Simulation summary

crystal  space group  system  theory  remark  result  lab value
PbK2RbF8  P2/m  -  r²SCAN  -  computed minimum vertical gap between the valence and conduction bands 2.43 eV; computed electronic band gap Eg with SOC included 2.42 eV  -
Cs3LaNp2Se6  C2/m  -  r2SCAN+rVV10  -  density-of-states mass of conduction electrons 0.71 m_e; effective density of states in the conduction band at 300 K 1.5e+19 cm⁻³; gap to the next-higher conduction band in the same spin channel 0.35 eV; energy distance to the bottom of the conduction band of opposite spin 0.25 eV; effective hole mass 1.3 m_e; valence band DOS mass 1.5 m_e  -
C10H20O2Si  P-1  -  r2SCAN+rVV10  -  bulk elastic modulus 13 GPa  -
Bi2Ba4O  I4mm  (103)-oriented surface, Ba termination above O, from the bulk band edges  r2SCAN+rVV10  -  surface EA 2.1 eV  -
IrAc2Te  R-3m  -  r2SCAN+rVV10  -  number of electrons in occupied 6d states per Ac atom 2.0; number of electrons in occupied 5f states per Ac atom 0.4; occupied Ac 5f band center relative to the Fermi level -2.34 eV; number of electrons in occupied 5d states per Ir atom 8.1; occupied Ir 5d band center relative to the Fermi level -2.20 eV; number of electrons in occupied 5s states per Te atom 1.6  -
TiYSbO6  P-31c  -  r²SCAN  -  V/N 12 A^3/atom  -
ZnCuPtTa  F-43m  Ni substituting for Pt, 1 in 8  GGA-PBEsol  -  ΔE_sub 0.8 eV  -
ZnPd8Fe2  C2/m  -  r²SCAN  -  plasma frequency 4.09 eV; Fermi velocity vF (rms) 4.26 ×10⁵ m/s; ρ0λ product 16.8 ×10⁻¹⁶ Ω m²; lowest plasma frequency ωp 3.72 eV; ħω_p (max) 4.62 eV; product of bulk resistivity and mean free path (ρ0λ) along the optimal axis 14.8 ×10⁻¹⁶ Ω m²  -
Al10Si2O19  Cmc2_1  -  HSE  -  computed minimum vertical gap between the valence and conduction bands 5.36 eV; computed electronic band gap Eg with SOC included 5.33 eV  -
Mn3Ca2O8  C2/m  at 300 K  r2SCAN+U  -  frequency ω at which the normalized cumulative κL of 100 nm grains reaches 50% 119 cm⁻¹; frequency ω at which the normalized cumulative κL of 100 nm grains reaches 90% 276 cm⁻¹  -
a-GeSiAsSe (atomic ratio Ge:Si:As:Se = 21:18:27:34)  -  -  r2SCAN+rVV10  a learned potential made the glass; this method failed its lab check; its conductivities tend to be low  kAF (T = 300 K) 0.188 W m-1 K-1; heat diffusivity at 300 K 0.130 mm²/s  -
sodalite-type Mg4P6N12S  -  Li substituting for Mg  HSE  further charges may be stable  (-/0) thermodynamic transition level above the valence band edge 0.86 eV; (-/0) thermodynamic transition level below the conduction band edge 5.49 eV  -
SnInTi6  Pmm2  -  GGA-PBEsol  -  V/N 17 A^3/atom  -
wurtzite BeO  P63mc  +1.8% shear strain between [0001] and [1-100]  HSE06+BSE  -  EB of the lowest-lying direct exciton 0.688 eV; E_opt (first bright exciton) 8.799 eV; index of refraction n at a wavelength of 589 nm accounting for electron-hole attraction 1.809  unstrained BeO (hexagonal, P63mc): refractive index 1.72 (at 589 nm); unstrained BeO (wurtzite, P63mc): exciton binding energy 175 meV
ordered Cd0.75Zn0.25Te  I-42m  (110)-oriented surface, CdZnTe2 termination above Te, from the bulk band edges  HSE  -  surface EA 4.0 eV  -
Cu2Sr4O7  P2_1/c  Ni substituting for Cu, in equilibrium with the phases into which the crystal would decompose  r2SCAN with HSE06 band edges  -  ΔHf (EF = E_VBM + Eg/2) 0.40 eV  -